First-principles data

Q: What does r²SCAN give for V12PtSi3 (Pmmm)?
A: The bare Drude plasma energy is 2.37 eV, the smallest principal Drude plasma energy ħω_p is 2.31 eV, the energy of the lowest-lying plasmon is 19.52 eV, the −Re(ε)/Im(ε) at a wavelength of 633 nm is 0.13, the solar absorptance α_s (opaque) is 35 % and the T_vis of a 10 nm film is 14 %.

Task: estimate the r²SCAN result for WPd2Pt3 (Cmmm).
Answer: nearest-neighbour bond length d(Pd–Pt) 2.71 Å, nearest-neighbour bond length d(W–Pd) 2.71 Å and smallest platinum–platinum separation d_min 2.74 Å